Calculated properties

Zn5Cu12Ca2 (R-3m, no. 166) was studied in r²SCAN, where its total magnetic moment per formula unit equals 0.00 μB.
Al3CuLa (I4mm, no. 107) was studied in r²SCAN, where its magnetic moment equals 0.00 μB/formula unit.
Within GGA-PBE, Hg3La (P6_3/mmc, no. 194) is found to have a magnetic moment of 0.00 μB/formula unit.
LiFeO2 (P-4m2) was studied in GGA-PBE, where its total spin moment equals 0.00 μB/formula unit.